First-principles data

With r²SCAN, we obtain for Cs4Rb2MgV2O8Te (P-3m1) an atomic volume of 26.4 A^3/atom.
Calculations on Ni6BiSb (Cmmm) with MACE-MPA-0 (machine-learned potential) yield an atomic volume of 13.3 A^3/atom.
Calculations on HfTiOS (R3m) with vdW-DF3-opt1 yield an atomic volume of 13.0 A^3/atom.
With GGA-PBEsol, we obtain for TiCuAg3Al (Amm2) an atomic volume of 15.3 A^3/atom.